Computed values

| crystal | symmetry | system | method | remark | result |
|---|---|---|---|---|---|
| corundum-type Mg4Ta2O9 | - | Mg self-interstitial (Mg_i) | r2SCAN with HSE06 band edges | further charges may be stable | emission width at 300 K (hole capture at charge +1) 0.77 eV |
| brookite TiO2 | Pbca | N on O's site, site 8c at 0.18 0.51 0.35 | r2SCAN with HSE06 band edges | further charges may be stable | emission width at 300 K (electron capture at charge 0) 0.66 eV |
| yttrium hafnium oxide Y4Hf3O12 | #2 | antisite Y on the Hf sublattice (Y_Hf), site 2i at 0.11 0.14 0.91 | r2SCAN with HSE06 band edges | - | emission width at 300 K (electron capture at charge 0) 0.74 eV |
| Mg2SnGeN4 | #31 | Li dopant on a Mg site (Li_Mg) | r2SCAN with HSE06 band edges | further charges may be stable | emission width at 300 K (electron capture at charge 0) 0.47 eV |
| La6WO12 | R-3 | La on W's site | r2SCAN with HSE06 band edges | further charges may be stable | emission width at 300 K (electron capture at charge -2) 0.54 eV |
| MgSiAsP | #9 | vacancy on the As sublattice (V_As) | r2SCAN with HSE06 band edges | - | emission width at 300 K (electron capture at charge +1) 0.31 eV |
| ZnWO3F2 | #63 | H interstitial (H_i) | r2SCAN with HSE06 band edges | - | emission width at 300 K (hole capture at charge 0) 0.72 eV |
| ZrRhSb | F-43m | C on Sb's site | r2SCAN with HSE06 band edges | further charges may be stable | emission width at 300 K (electron capture at charge 0) 0.33 eV |
| SrSiN2 | #14 | antisite Si on the N sublattice (Si_N), site 4e at 0.28 0.73 0.12 | r2SCAN with HSE06 band edges | further charges may be stable | emission width at 300 K (electron capture at charge 0) 0.53 eV |
| ScF3 | Pm-3m | Hf on Sc's site | r2SCAN with HSE06 band edges | further charges may be stable | emission width at 300 K (hole capture at charge 0) 0.84 eV |
| clinoenstatite-type MgGeO3 | - | Al dopant on a Ge site (Al_Ge) | r2SCAN with HSE06 band edges | - | emission width at 300 K (electron capture at charge 0) 0.72 eV |
| cesium telluride Cs2Te2 | #55 | vacancy on the Cs sublattice (V_Cs) | r2SCAN+rVV10 with HSE06 band edges | further charges may be stable | emission width at 300 K (electron capture at charge 0) 0.29 eV |